DFT results

compound & space group & functional & result \\
\hline
Ba3TaN3Cl2 & P63cm & r2SCAN & electrons per atom (filled shells, Cl 3p) 5.7; band centre from the valence band top (filled shells, Cl 3p) -4.21 eV \\
BeHgSi$_{2}$P$_{4}$ & I$\bar{4}$ & r2SCAN & density 4.295 g/cm³; mean distance to the nearest neighbour 2.265 Å; lattice constant a 5.361 Å; lattice constant c 10.48 Å; mean distance from the Hg site to its 4 nearest neighbours 2.495 Å \\